Sr2SnSi2 (Cmmm); r²SCAN; density of states at the Fermi energy 0.30 per eV per atom